Computed values

r²SCAN+rVV10 shifted to the HSE06 gap run on K2SbBr5 (No. 5) finished: refractive index at 589 nm for light polarized at 13° to a = 1.99, refractive index at 589 nm at 19° to the c axis = 2.01, b-axis refractive index at 589 nm = 2.22
r²SCAN+rVV10 with HSE06 band edges run on ordered CdTe0.25Se0.75 (No. 160), N on the Te site (N_Te) finished: (-/0) thermodynamic transition level above the valence band edge = 0.09 eV, (-/0) thermodynamic transition level below the conduction band edge = 0.83 eV
r²SCAN with HSE06 band edges run on Li4P2S6 (No. 164), As on the S site (As_S), 6i site at (0.23, 0.77, 0.24), under the growth conditions most favorable for the defect finished: defect formation energy at the valence band maximum (q = +3) = -0.32 eV, defect formation energy at the valence band maximum (q = +2) = -0.09 eV, defect formation energy at the valence band maximum (q = +1) = 0.39 eV, defect formation energy at the valence band maximum (q = 0) = 1.66 eV, defect formation energy at the valence band maximum (q = -1) = 3.47 eV
r2SCAN run on (100)-oriented NbRh2Cu surface (No. 123), top layer RhCu, then NbRh and, on the other side, top layer NbRh, then RhCu finished: mean surface excess energy per unit area = 2.41 J/m², average isotropic surface stress (positive = tensile) = 3.2 N/m
HSE06 run on SiSe2 (I4/mcm), Se on Si's site (remark: further charges may be stable) finished: (-/0) thermodynamic transition level above the valence band edge = 1.65 eV, (-/0) thermodynamic transition level below the conduction band edge = 0.85 eV, (2-/-) thermodynamic transition level above the valence band edge = 2.18 eV, (2-/-) thermodynamic transition level below the conduction band edge = 0.33 eV
PBEsol run on (100)-oriented La2NiAl4Ge2 surface (No. 139), film thickness 4.2 Å finished: surface formation energy = 1.3 J/m²
HSE06 run on α-SrCN2 (Pnma), (010) surface, ending in SrCN2 over SrCN2, from the bulk band edges finished: E_vac − E_VBM = 5.1 eV
r2SCAN run on AuSn (No. 62), neutral Au vacancy (V_Au), μ_Au at the Au-rich limit finished: defect formation energy = 0.8 eV
r²SCAN+rVV10, from the optical spectrum run on Pr4AsSe3 (No. 139) finished: ħω_p (Drude) = 5.03 eV
SevenNet-l3i5 (machine-learned potential) run on CaYPd4Ga2 (P-6m2), neutral Y-on-Ga antisite, 32-atom cell, from the pure elements finished: defect formation energy = 0.5 eV
r2SCAN run on Nb2Rh5Pt5 (No. 12) finished: reflectance at a wavelength of 450 nm = 67 %, reflectance at a wavelength of 550 nm = 66 %, reflectance at a wavelength of 633 nm = 66 %, reflectance at a wavelength of 650 nm = 66 %
r²SCAN+rVV10 run on C13H16O3Si (No. 9) finished: ΔE_hull = 284 meV/atom, cohesive energy (E_coh) = 4.80 eV atom⁻¹, D_calc = 1.36 g cm⁻³